DFT results

LuCu2Ga [Fm-3m] | a learned potential, quasi-harmonic to first order, on a structure that the potential relaxed and DFT didn't | orientationally averaged coefficient of linear thermal expansion α at room temperature from a machine-learned interatomic potential 16.8 10⁻⁶/K | mean linear thermal expansion coefficient from 300 to 1000 K predicted by a machine-learning potential 17.1 10⁻⁶/K | Grüneisen parameter γ at room temperature (MLIP) 2.07 | αV KT (300 K, ML potential) 5.29 MPa/K | αa(300 K) from a machine-learned interatomic potential 16.8 10⁻⁶/K | linear thermal expansion coefficient along the b axis at room temperature from a machine-learned potential 16.8 10⁻⁶/K
Ba2H3I [P-3m1, No. 164] | PET-OMAD, quasi-harmonic to first order (on a structure that the potential relaxed and DFT didn't) | orientationally averaged coefficient of linear thermal expansion α at room temperature from a machine-learned interatomic potential 28.9 10⁻⁶/K | Grüneisen parameter γ at room temperature (MLIP) 1.86 | αa(300 K) from a machine-learned interatomic potential 33.9 10⁻⁶/K | linear thermal expansion coefficient along the b axis at room temperature from a machine-learned potential 33.9 10⁻⁶/K | coefficient of linear thermal expansion parallel to c at room temperature (machine learning force field) 19.0 10⁻⁶/K
MoGa2Al3 [P6322, No. 182] | a learned potential, quasi-harmonic to first order, on a structure that the potential relaxed and DFT didn't | orientationally averaged coefficient of linear thermal expansion α at room temperature from a machine-learned interatomic potential 12.6 10⁻⁶/K | mean linear thermal expansion coefficient from 300 to 1000 K predicted by a machine-learning potential 13.4 10⁻⁶/K | Grüneisen parameter γ at room temperature (MLIP) 1.83 | αV KT (300 K, ML potential) 4.48 MPa/K | αa(300 K) from a machine-learned interatomic potential 14.4 10⁻⁶/K | linear thermal expansion coefficient along the b axis at room temperature from a machine-learned potential 14.4 10⁻⁶/K
Zn2V3IO12 [P21, No. 4] | a learned potential, quasi-harmonic to first order, on a structure that the potential relaxed and DFT didn't | orientationally averaged coefficient of linear thermal expansion α at room temperature from a machine-learned interatomic potential 10.4 10⁻⁶/K | mean linear thermal expansion coefficient from 300 to 1000 K predicted by a machine-learning potential 11.3 10⁻⁶/K | Grüneisen parameter γ at room temperature (MLIP) 1.12 | αV KT (300 K, ML potential) 3.16 MPa/K
TbNi2P2 [I4/mmm] | a learned potential, quasi-harmonic to first order, on a structure that the potential relaxed and DFT didn't | orientationally averaged coefficient of linear thermal expansion α at room temperature from a machine-learned interatomic potential 12.0 10⁻⁶/K | mean linear thermal expansion coefficient from 300 to 1000 K predicted by a machine-learning potential 12.9 10⁻⁶/K | Grüneisen parameter γ at room temperature (MLIP) 2.09 | αV KT (300 K, ML potential) 5.59 MPa/K | αa(300 K) from a machine-learned interatomic potential 13.3 10⁻⁶/K | linear thermal expansion coefficient along the b axis at room temperature from a machine-learned potential 13.3 10⁻⁶/K
YZn4Al4P8 [P-3m1, No. 164] | a learned potential, quasi-harmonic to first order, on a structure that the potential relaxed and DFT didn't | orientationally averaged coefficient of linear thermal expansion α at room temperature from a machine-learned interatomic potential 6.6 10⁻⁶/K | mean linear thermal expansion coefficient from 300 to 1000 K predicted by a machine-learning potential 7.5 10⁻⁶/K | Grüneisen parameter γ at room temperature (MLIP) 0.92 | αV KT (300 K, ML potential) 1.66 MPa/K | αa(300 K) from a machine-learned interatomic potential 4.7 10⁻⁶/K | linear thermal expansion coefficient along the b axis at room temperature from a machine-learned potential 4.7 10⁻⁶/K
Na3MoRh2As3 [P21/m, No. 11] | PET-OMAD, quasi-harmonic to first order (on a structure that the potential relaxed and DFT didn't) | orientationally averaged coefficient of linear thermal expansion α at room temperature from a machine-learned interatomic potential 17.6 10⁻⁶/K | mean linear thermal expansion coefficient from 300 to 1000 K predicted by a machine-learning potential 18.2 10⁻⁶/K | Grüneisen parameter γ at room temperature (MLIP) 1.15
BaTb2MgO5 [Immm, No. 71] | a learned potential, quasi-harmonic to first order, on a structure that the potential relaxed and DFT didn't | orientationally averaged coefficient of linear thermal expansion α at room temperature from a machine-learned interatomic potential 12.2 10⁻⁶/K | mean linear thermal expansion coefficient from 300 to 1000 K predicted by a machine-learning potential 13.4 10⁻⁶/K | Grüneisen parameter γ at room temperature (MLIP) 1.97 | αV KT (300 K, ML potential) 4.88 MPa/K | αa(300 K) from a machine-learned interatomic potential 9.6 10⁻⁶/K | linear thermal expansion coefficient along the b axis at room temperature from a machine-learned potential 15.0 10⁻⁶/K
CrAsO4 [Cmmm] | PET-OMat, quasi-harmonic to first order (on a structure that the potential relaxed and DFT didn't) | orientationally averaged coefficient of linear thermal expansion α at room temperature from a machine-learned interatomic potential 6.6 10⁻⁶/K | mean linear thermal expansion coefficient from 300 to 1000 K predicted by a machine-learning potential 8.5 10⁻⁶/K | Grüneisen parameter γ at room temperature (MLIP) 1.24 | αa(300 K) from a machine-learned interatomic potential 11.8 10⁻⁶/K | linear thermal expansion coefficient along the b axis at room temperature from a machine-learned potential 3.7 10⁻⁶/K | coefficient of linear thermal expansion parallel to c at room temperature (machine learning force field) 4.3 10⁻⁶/K
MoNi3Al4 [Im-3m, No. 229] | a learned potential, quasi-harmonic to first order, on a structure that the potential relaxed and DFT didn't | orientationally averaged coefficient of linear thermal expansion α at room temperature from a machine-learned interatomic potential 10.5 10⁻⁶/K | mean linear thermal expansion coefficient from 300 to 1000 K predicted by a machine-learning potential 11.4 10⁻⁶/K | Grüneisen parameter γ at room temperature (MLIP) 1.75 | αV KT (300 K, ML potential) 5.01 MPa/K | αa(300 K) from a machine-learned interatomic potential 10.5 10⁻⁶/K | linear thermal expansion coefficient along the b axis at room temperature from a machine-learned potential 10.5 10⁻⁶/K
AgZn3 [P63/mmc, No. 194] | PET-OMAD, quasi-harmonic to first order (on a structure that the potential relaxed and DFT didn't) | orientationally averaged coefficient of linear thermal expansion α at room temperature from a machine-learned interatomic potential 6.9 10⁻⁶/K | mean linear thermal expansion coefficient from 300 to 1000 K predicted by a machine-learning potential 7.2 10⁻⁶/K | Grüneisen parameter γ at room temperature (MLIP) 0.81 | αa(300 K) from a machine-learned interatomic potential 16.2 10⁻⁶/K | linear thermal expansion coefficient along the b axis at room temperature from a machine-learned potential 16.2 10⁻⁶/K | coefficient of linear thermal expansion parallel to c at room temperature (machine learning force field) -11.6 10⁻⁶/K
LuPdAs [P63mc, No. 186] | a learned potential, quasi-harmonic to first order, on a structure that the potential relaxed and DFT didn't | orientationally averaged coefficient of linear thermal expansion α at room temperature from a machine-learned interatomic potential 14.7 10⁻⁶/K | Grüneisen parameter γ at room temperature (MLIP) 2.40 | αV KT (300 K, ML potential) 5.15 MPa/K | αa(300 K) from a machine-learned interatomic potential 1.8 10⁻⁶/K | linear thermal expansion coefficient along the b axis at room temperature from a machine-learned potential 1.8 10⁻⁶/K | coefficient of linear thermal expansion parallel to c at room temperature (machine learning force field) 40.5 10⁻⁶/K
KBaBi [Pnma, No. 62] | a learned potential, quasi-harmonic to first order, on a structure that the potential relaxed and DFT didn't | orientationally averaged coefficient of linear thermal expansion α at room temperature from a machine-learned interatomic potential 22.8 10⁻⁶/K | Grüneisen parameter γ at room temperature (MLIP) 1.43 | αV KT (300 K, ML potential) 1.41 MPa/K | αa(300 K) from a machine-learned interatomic potential 20.5 10⁻⁶/K | linear thermal expansion coefficient along the b axis at room temperature from a machine-learned potential 27.4 10⁻⁶/K | coefficient of linear thermal expansion parallel to c at room temperature (machine learning force field) 20.6 10⁻⁶/K
Co2Nb4O13 [C2/m] | PET-OMAD, quasi-harmonic to first order (on a structure that the potential relaxed and DFT didn't) | orientationally averaged coefficient of linear thermal expansion α at room temperature from a machine-learned interatomic potential 1.2 10⁻⁶/K | mean linear thermal expansion coefficient from 300 to 1000 K predicted by a machine-learning potential 2.5 10⁻⁶/K | Grüneisen parameter γ at room temperature (MLIP) 0.25
Mg2Ir5ZnB2 [P4/mbm] | a learned potential, quasi-harmonic to first order, on a structure that the potential relaxed and DFT didn't | orientationally averaged coefficient of linear thermal expansion α at room temperature from a machine-learned interatomic potential 8.3 10⁻⁶/K | mean linear thermal expansion coefficient from 300 to 1000 K predicted by a machine-learning potential 9.0 10⁻⁶/K | Grüneisen parameter γ at room temperature (MLIP) 1.95 | αV KT (300 K, ML potential) 5.49 MPa/K | αa(300 K) from a machine-learned interatomic potential 8.7 10⁻⁶/K | linear thermal expansion coefficient along the b axis at room temperature from a machine-learned potential 8.7 10⁻⁶/K
Li4UO5 [I4/m, No. 87] | PET-OMat, quasi-harmonic to first order (on a structure that the potential relaxed and DFT didn't) | orientationally averaged coefficient of linear thermal expansion α at room temperature from a machine-learned interatomic potential 24.2 10⁻⁶/K | αa(300 K) from a machine-learned interatomic potential 32.0 10⁻⁶/K | linear thermal expansion coefficient along the b axis at room temperature from a machine-learned potential 32.0 10⁻⁶/K | coefficient of linear thermal expansion parallel to c at room temperature (machine learning force field) 8.5 10⁻⁶/K